Compound, Symmetry, System, Method, Result
Cu2Pd3O8, C2/m, -, r²SCAN, hole mass (at 3° from the normal to the ab plane) 1.9 m_e; hole mass (along b) 6.0 m_e; hole mass (at 3° from a) 6.3 m_e
RhO, P42/mmc, -, r²SCAN, "electrons per atom (filled shells, Rh 4d) 7.6; band centre from the Fermi level (filled shells, Rh 4d) -2.43 eV; electrons per atom (filled shells, O 2p) 4.8; band centre from the Fermi level (filled shells, O 2p) -5.88 eV"
Ti4ZrN4, I4/m, same cell size and shape as Hf4ZrN4, HSE, density of states within about 0.2 eV of the Fermi level 0.434 states/eV per atom
Cs4LaCe3Se8, R-3m, -, r2SCAN+rVV10, magnetisation 0.021 T
Mg2Pb3S5, R-3m, -, PET-OMat-S (machine-learned potential), lowest optical phonon at the zone centre (negative if imaginary) 36.06 cm⁻¹
Ca2CrTaO6, C2/m, -, r2SCAN+U, "sizes of spin moments (with spin-orbit coupling, Cr) 2.39 μB"
K2CdCl4, Pbam, -, r2SCAN+rVV10, hole mass (along b) 1.8 m_e; hole mass (along a) 4.6 m_e; hole mass (along c) 5.2 m_e
(001) Ca6MoO8 surface, I4/mmm, "O termination above Ca4O2, from the bulk band edges", HSE, surface electron affinity 1.15 eV